Computed values

Within DFT-r2SCAN, orthorhombic ScRhIrZn in Pmmm is found to have a DOS(EF) (with SOC) of 0.37 per eV per atom and a cohesive energy with SOC of 5.03 eV atom⁻¹.

Within r²SCAN+rVV10, monoclinic Cu2CdSnTeSe3 in Cm is found to have a DOS(EF) (with SOC) of 0.00 per eV per atom.

Within DFT-r2SCAN, cubic Sr2LaPtO6 in Fm-3m is found to have a DOS(EF) (with SOC) of 0.47 per eV per atom.

Within DFT-r2SCAN, tetragonal Ta4CoNi in P4/mcc is found to have a DOS(EF) (with SOC) of 0.93 per eV per atom and a cohesive energy with SOC of 6.77 eV atom⁻¹.

Within r²SCAN+rVV10, monoclinic Na2Pa2PuSe6 in C2/m is found to have a DOS(EF) (with SOC) of 0.53 per eV per atom.

tetragonal Ta5Nb4V in P4/mmm was studied in DFT-r2SCAN, where its DOS(EF) (with SOC) equals 1.24 per eV per atom and its cohesive energy with SOC equals 6.76 eV atom⁻¹.

cubic Hf3ZrC4 in Pm-3m was studied in DFT-r2SCAN, where its DOS(EF) (with SOC) equals 0.12 per eV per atom and its cohesive energy with SOC equals 7.83 eV atom⁻¹.

hexagonal BaAuAs in P6_3/mmc was studied in r²SCAN+rVV10, where its DOS(EF) (with SOC) equals 0.04 per eV per atom.

Within DFT-r2SCAN, rhombohedral CaAg9Sn2 in R-3m is found to have a DOS(EF) (with SOC) of 0.34 per eV per atom.

Within DFT-r2SCAN, TaNb in Fd-3m is found to have a DOS(EF) (with SOC) of 1.35 per eV per atom and a cohesive energy with SOC of 6.93 eV atom⁻¹.

Within r²SCAN+rVV10, LaY2Sb in Cmcm is found to have a DOS(EF) (with SOC) of 0.69 per eV per atom.

Within DFT-r2SCAN, La2Mg4RhIr in Amm2 is found to have a DOS(EF) (with SOC) of 0.66 per eV per atom and a cohesive energy with SOC of 3.75 eV atom⁻¹.